r2SCAN meta-GGA gives hexagonal LaTaSi₃ [P6₃/mmc, hexagonal] a states at the Fermi level of 0.48 per eV per atom.
r2SCAN meta-GGA predicts that Sc6Fe2Sn [Immm] has a states at the Fermi level of 0.73 per eV per atom.
r2SCAN meta-GGA gives monoclinic Ca₃Pd₄In₂ [C2/m, monoclinic] a states at the Fermi level of 0.48 per eV per atom.
r2SCAN+U gives MgNi2O3(O2) [Cmcm] a states at the Fermi level of 0.14 per eV per atom.
r2SCAN meta-GGA gives trigonal La₁₄Co₃Pt₆ [P3m1, trigonal] a states at the Fermi level of 0.93 per eV per atom.
r2SCAN meta-GGA gives tetragonal HfPt₆Sn [P4/mmm, tetragonal] a states at the Fermi level of 0.23 per eV per atom.
r2SCAN meta-GGA gives tetragonal Pt₁₂In₃Ge [P4/mmm, tetragonal] a states at the Fermi level of 0.68 per eV per atom.
r2SCAN meta-GGA gives orthorhombic SrPt₆Au₆ [Immm, orthorhombic] a states at the Fermi level of 0.50 per eV per atom.